Computed values

At the r²SCAN level, V4FeRu3 (Pmmm) shows a main component V_zz of the EFG tensor at Fe of -1.39 ×10²¹ V/m² and an asymmetry parameter of the electric field gradient at Fe of 0.11.
According to r²SCAN, tetragonal BaMg2Pt2 (I4/mmm) has a main component V_zz of the EFG tensor at Ba of 7.46 ×10²¹ V/m², an asymmetry parameter of the electric field gradient at Ba of 0.00, a Ba quadrupolar coupling constant C_Q (absolute value) of 42.6 MHz, a highest Ba NQR frequency of 21.3 MHz, a main component V_zz of the EFG tensor at Mg of 0.66 ×10²¹ V/m² and an asymmetry parameter of the electric field gradient at Mg of 0.00.
According to r²SCAN, rhombohedral Sr3MgPt8 (R3m) has a main component V_zz of the EFG tensor at Mg of -0.20 ×10²¹ V/m², an asymmetry parameter of the electric field gradient at Mg of 0.00, a Mg quadrupolar coupling constant C_Q (absolute value) of 0.986 MHz and a highest Mg NQR frequency of 0.296 MHz.
At the r²SCAN level, monoclinic Na2MgHfSe4 (P2/m) shows a main component V_zz of the EFG tensor at Mg of 0.60 ×10²¹ V/m², an asymmetry parameter of the electric field gradient at Mg of 0.02, a Mg quadrupolar coupling constant C_Q (absolute value) of 2.91 MHz, a highest Mg NQR frequency of 0.873 MHz, a main component V_zz of the EFG tensor at Hf of -12.0 ×10²¹ V/m² and an asymmetry parameter of the electric field gradient at Hf of 0.04.
At the r²SCAN level, orthorhombic LaCu2AsN (Cmcm) shows a main component V_zz of the EFG tensor at La of 17.9 ×10²¹ V/m², an asymmetry parameter of the electric field gradient at La of 0.73, a La quadrupolar coupling constant C_Q (absolute value) of 88.9 MHz, a highest La NQR frequency of 18.0 MHz, a main component V_zz of the EFG tensor at Cu of -4.95 ×10²¹ V/m² and an asymmetry parameter of the electric field gradient at Cu of 0.16.
At the r2SCAN+U level, K3Ni(CO3)(PO4) (Pmmn) shows a main component V_zz of the EFG tensor at P of -0.84 ×10²¹ V/m² and an asymmetry parameter of the electric field gradient at P of 0.17.
At the r²SCAN level, orthorhombic Zr2PdPt (Amm2) shows a main component V_zz of the EFG tensor at Pd of 10.4 ×10²¹ V/m², an asymmetry parameter of the electric field gradient at Pd of 0.56, a Pd quadrupolar coupling constant C_Q (absolute value) of 166 MHz and a highest Pd NQR frequency of 47.2 MHz.
According to r²SCAN, monoclinic CaAgGa (C2/m) has a main component V_zz of the EFG tensor at Ca of 0.58 ×10²¹ V/m², an asymmetry parameter of the electric field gradient at Ca of 0.49, a Ca quadrupolar coupling constant C_Q (absolute value) of 0.572 MHz, a highest Ca NQR frequency of 0.120 MHz, a main component V_zz of the EFG tensor at Ag of -6.54 ×10²¹ V/m² and an asymmetry parameter of the electric field gradient at Ag of 0.46.
According to r²SCAN, LaRu2P (Cmcm) has a main component V_zz of the EFG tensor at La of -2.83 ×10²¹ V/m², an asymmetry parameter of the electric field gradient at La of 0.97, a La quadrupolar coupling constant C_Q (absolute value) of 14.1 MHz, a highest La NQR frequency of 2.72 MHz, a main component V_zz of the EFG tensor at P of -1.60 ×10²¹ V/m² and an asymmetry parameter of the electric field gradient at P of 0.72.
At the r²SCAN level, orthorhombic LaYIr2Ge4 (Immm) shows a main component V_zz of the EFG tensor at La of 8.93 ×10²¹ V/m², an asymmetry parameter of the electric field gradient at La of 0.76, a La quadrupolar coupling constant C_Q (absolute value) of 44.5 MHz, a highest La NQR frequency of 8.95 MHz, a main component V_zz of the EFG tensor at Y of -3.11 ×10²¹ V/m² and an asymmetry parameter of the electric field gradient at Y of 0.04.
At the r2SCAN+rVV10 level, monoclinic Cs2Bi2SnS6 (C2/m) shows a main component V_zz of the EFG tensor at Cs of -13.3 ×10²¹ V/m², an asymmetry parameter of the electric field gradient at Cs of 0.27, a Cs quadrupolar coupling constant C_Q (absolute value) of 1.10 MHz, a highest Cs NQR frequency of 0.234 MHz, a main component V_zz of the EFG tensor at Bi of 3.52 ×10²¹ V/m² and an asymmetry parameter of the electric field gradient at Bi of 0.59.
According to r2SCAN+rVV10, C15H9Br3N2O4S (P-1) has a main component V_zz of the EFG tensor at S of 3.79 ×10²¹ V/m², an asymmetry parameter of the electric field gradient at S of 0.10, a S quadrupolar coupling constant C_Q (absolute value) of 6.35 MHz and a highest S NQR frequency of 3.18 MHz.